{"formula": "tetragonal intermetallic Pd4Au3Bi", "sg": "I4/mmm", "xc": "r2SCAN meta-GGA", "bare Drude plasma energy [eV]": 5.14, "minimum unscreened plasma energy over polarizations [eV]": 4.38, "plasmonic FOM (−Re ε/Im ε) at 633 nm": 0.35, "total solar absorptance of an opaque surface [%]": 36, "luminous transmittance of a 10 nm thick film [%]": 26, "width of the photon-energy range with hyperbolic dispersion [eV]": 0.00}
{"formula": "monoclinic Cd2ZnSeTe2", "sg": "Cm", "xc": "DFT (PBEsol)", "effective mass of electrons [m0]": 0.06}